DFT results

| Compound | Symmetry | Functional | Remark | Total magnetization per formula unit [Bohr magnetons] |
|---|---|---|---|---|
| Li25Zr12CN23 | P1 | DFT-r2SCAN | - | 0.00 |
| L10 NiPt | - | DFT-r2SCAN | - | 1.30 |
| TaP | P6_3/mmc, hexagonal | DFT-r2SCAN | - | 0.00 |
| MgCrBr6 | R-3, rhombohedral | DFT (LDA) | another spin order may be lower | 2.01 |
| Hf2V5Ni3 | Pmma | DFT-r2SCAN | - | 0.06 |
| CsSr(CO3)2 | C2/c | DFT-r2SCAN | - | 1.0 |
| ZrIrPtNi | Pmmm, orthorhombic | r2SCAN+SOC | another spin order may be lower | 0.61 |
| SrMg4Ge3 | P4/mmm, tetragonal | DFT-r2SCAN | - | 0.00 |
| K7GaSbP | C2/m, monoclinic | DFT-r2SCAN | - | 0.00 |
| ZnSb2 | P2_12_12_1, orthorhombic | r2SCAN+rVV10 | - | 0.00 |
| Li5SrMgBi2Sb | R3m, rhombohedral | r2SCAN+rVV10 | - | 0.00 |
| MnAl4As2P2Se | Imm2, orthorhombic | DFT-HSE06 | - | 0.00 |
| SnReF8 | Cmmm | DFT-r2SCAN | - | 0.00 |
| Rh3Ga2Ge5 | I-43m | DFT-r2SCAN | - | 0.00 |
| Ce3Be3Al2O12 | Ia-3d | DFT-r2SCAN | - | 0.00 |
| Ni2SbTe | P-6m2, hexagonal | DFT-r2SCAN | - | 0.00 |
| pyrochlore La2Ce2O7 | - | r2SCAN+rVV10 | - | 0.00 |
| SrRhTeO6 | P312 | DFT-r2SCAN | - | 1.00 |
| Ru3Ge | Pm-3m, cubic | DFT-PBEsol | doubtful; another spin order may be lower | 0.57 |
| ScNbSnB2 | P3m1, trigonal | DFT-r2SCAN | - | 0.00 |
| ZrMn3Pd12 | P4/mmm, tetragonal | DFT-r2SCAN | other calculations of this phase find no net moment | 14.38 |
| SrPtSi3 | I4mm, tetragonal | DFT-PBE | - | 0.00 |
| TiCu3 | Pm-3m, cubic | DFT-HSE06 | - | 2.44 |
| FeN | I4/mmm, tetragonal | DFT-PBEsol | - | 0.00 |